Calculated properties

[DFT-r2SCAN] Sr3Mg3Ga8 [Immm]: Fermi-level density of states = 0.27 per eV per atom
[DFT-r2SCAN] Sc5Pd4Sn [P4/mmm]: Fermi-level density of states = 0.64 per eV per atom
[DFT-r2SCAN] Zr3CNS [P-3m1]: Fermi-level density of states = 0.30 per eV per atom
[DFT-r2SCAN] Mg11Ni4Sn9 [Cmmm]: Fermi-level density of states = 0.38 per eV per atom